Simulation summary

Sr2CeThN4 [P2/m, #10] was studied in r2SCAN meta-GGA, where its energy above hull equals 5 meV/atom, its cohesive energy equals 5.54 eV/atom, its density equals 7.06 g/cm³ and its formation energy with spin-orbit coupling equals -1.466 eV/atom.
Within r2SCAN meta-GGA, LiSbTeO6 [P-31c] is found to have an energy above hull of 0.0 meV/atom, a cohesive energy of 4.05 eV/atom, a density of 5.32 g/cm³ and a formation energy with spin-orbit coupling of -1.435 eV/atom.